DFT results

Compound, Space group, Method, Result
NiPtHfO6, P42nm, r²SCAN+U, basal-plane hole effective mass 4.4 m_e; hole effective mass along [001] 1.2 m_e
RaSrMn2O6, P63/mmc, r²SCAN+U, basal-plane hole effective mass 5.0 m_e; hole effective mass along [001] 3.3 m_e
PbFeCr2F8, P-1, r²SCAN+U, hole mass mh at 13 degrees from [011] 11 m_e; hole mass mh at 24 degrees from [11−1] 27 m_e
KNaMn2Cl6, C2/c, r²SCAN+U+rVV10, "hole mass 19° off the a-axis 10 m_e; b-axis hole mass mh,b 26 m_e; m* of holes at 19° from the normal to (001) 33 m_e"